{"compound": "C₉H₂₄Cl₂N₂O", "space_group": "P1̄", "method": "r2SCAN+rVV10", "electron mass (at 6° from [110]) [m_e]": 1.3, "electron mass (at 31° from [1−1−1]) [m_e]": 1.5, "electron mass (at 14° from [1−11]) [m_e]": 2.5}
{"compound": "KNpH2Cl8", "space_group": "P-1", "method": "r2SCAN+rVV10", "electron mass (at 3° from c) [m_e]": 17, "electron mass (at 2° from a) [m_e]": 27}
{"compound": "C₁₅H₁₃NO₃", "space_group": "P1̄", "method": "r2SCAN+rVV10", "electron mass (at 19° from the normal to the ab plane) [m_e]": 2.0, "electron mass (at 15° from b) [m_e]": 3.9, "electron mass (at 29° from a) [m_e]": 23}
{"compound": "Al2O3", "space_group": "Pbca", "method": "r²SCAN", "electron mass (along b) [m_e]": 0.39, "electron mass (along a) [m_e]": 0.40, "electron mass (along c) [m_e]": 0.41}
{"compound": "TlBi3O4Br2", "space_group": "Amm2", "method": "r²SCAN", "electron mass (along b) [m_e]": 0.28, "electron mass (along a) [m_e]": 0.29, "electron mass (along c) [m_e]": 0.97}
{"compound": "Mg3(PO4)2", "space_group": "P-1", "method": "r²SCAN", "electron mass (at 16° from [10−1]) [m_e]": 0.47, "electron mass (at 13° from the normal to the ac plane) [m_e]": 0.49, "electron mass (at 12° from [101]) [m_e]": 0.50}
{"compound": "CH₄MoN₂O₄", "space_group": "P2/c", "method": "r2SCAN+rVV10", "electron mass (along a) [m_e]": 2.4}
{"compound": "MgAl₂SnO₆", "space_group": "R3", "method": "r²SCAN", "electron mass (in the ab plane) [m_e]": 0.40, "electron mass (along c) [m_e]": 0.44}
{"compound": "C4H18B10N2", "space_group": "C2/c", "method": "r2SCAN+rVV10", "electron mass (at 5° from c) [m_e]": 4.5}
{"compound": "Zn4Se3S", "space_group": "R3m", "method": "r²SCAN", "electron mass (in the ab plane) [m_e]": 0.16, "electron mass (along c) [m_e]": 0.16}
{"compound": "C₁₃H₁₅N₃S", "space_group": "Cc", "method": "r2SCAN+rVV10", "electron mass (along b) [m_e]": 2.2, "electron mass (along c) [m_e]": 14, "electron mass (normal to the bc plane) [m_e]": 40}
{"compound": "Zn2PdO4", "space_group": "P4122", "method": "r²SCAN", "electron mass (in the ab plane) [m_e]": 0.98, "electron mass (along c) [m_e]": 4.0}
{"compound": "CsMnRu₂O₈", "space_group": "P1̄", "method": "r²SCAN", "electron mass (at 14° from [1−10]) [m_e]": 2.6, "electron mass (at 12° from [110]) [m_e]": 5.4, "electron mass (normal to the ab plane) [m_e]": 46}
{"compound": "ordered Rb₀.₅K₀.₅GaCl₄", "space_group": "R3̄", "method": "r2SCAN+rVV10", "electron mass (in the ab plane) [m_e]": 0.56, "electron mass (along c) [m_e]": 0.71}
{"compound": "Na₄P₂Se₆", "space_group": "C2/m", "method": "r2SCAN+rVV10", "electron mass (along b) [m_e]": 0.40, "electron mass (at 8° from [101]) [m_e]": 0.49, "electron mass (at 2° from [10−1]) [m_e]": 1.6}
{"compound": "BiHgO₂Cl", "space_group": "P2₁/m", "method": "r2SCAN+rVV10", "electron mass (at 2° from a) [m_e]": 0.57, "electron mass (along b) [m_e]": 1.1, "electron mass (at 2° from the normal to the ab plane) [m_e]": 3.9}